First-principles data

zinc-blende aluminium arsenide in F-43m, at p = 4 GPa | PBE+D3 | calculated electronic band gap 1.38 eV [experiment: AlAs (F-43m) at ambient pressure: band gap = 2.16 eV (298 K)]
KBiClF6 in Cm | DFT-r2SCAN | density 3.45 g cm⁻³ | energy relative to the most stable decomposition products 18 meV per atom | crystal binding energy relative to isolated atoms 3.19 eV per atom
AlCrO3 in R-3 | PBEsol, fully quasi-harmonic | average linear CTE at 300 K from full quasi-harmonic PBEsol calculations 5.7 ppm/°C
potassium bromoplatinite in P4/mmm, (001) in-plane biaxial strain of +2% | PET-MAD-S 1.6 (machine-learned potential) | strain energy 2.250 meV per atom | average in-plane stress (σxx + σyy)/2 (tensile > 0) 0.492 GPa